First-principles data

Au7Zn2Al (P3m1, trigonal)
functional: r2SCAN
permittivity at 633 nm (ε1): -20
permittivity at 633 nm (ε2): 5.8

Rh2WO6 (P42/mnm)
functional: r2SCAN
permittivity at 633 nm (ε1): 14
permittivity at 633 nm (ε2): 8.7